Calculated properties

Ca2RhSi [R3m, rhombohedral] by r2SCAN+rVV10 -> single-layer strain on separation from the parent crystal 2.2 %, bulk interlayer spacing 7.62 Å, shortest interatomic distance between layers 4.36 Å
Ca3Cu2Br8 [C2/m, monoclinic] by r2SCAN+rVV10 -> single-layer strain on separation from the parent crystal -0.5 %, bulk interlayer spacing 6.36 Å, shortest interatomic distance between layers 3.48 Å